Computed values

Laves phase CsBi₂ in Fd3̄m by MS2 => conventional cell volume 895.0 Å³, number of atoms in the cell 24
AgCuIn₄ in I422 by SevenNet-l3i5 (machine-learned potential) => cell volume 262.8 Å³, number of formula units Z 2, volume per atom 21.90 Å³
Pb₃STe₂ in I4/mmm by r²SCAN => cell volume V (Z = 2) 387.5 Å³, volume per atom 32.29 Å³
NiSi in P6₃/mmc by LDA => unit-cell volume (4 atoms) 57.92 Å³, volume per atom 14.48 Å³